Task: estimate the GGA-PBE result for LaYTaNbO₈ (No. 5).
Answer: cell volume V (24 atoms) 320.1 Å³ and volume per atom 13.34 Å³

Task: estimate the SevenNet-l3i5 (machine-learned potential) result for scheelite-type barium tungstate.
Answer: conventional cell volume (24 atoms) 424.9 Å³ and volume per atom 17.70 Å³